Simulation summary

Lu3CuO6 in P-1
functional: r²SCAN
rms displacement at 298 K (O, a): 0.078 Å
rms displacement at 298 K (O, b): 0.073 Å
rms displacement at 298 K (O, c): 0.079 Å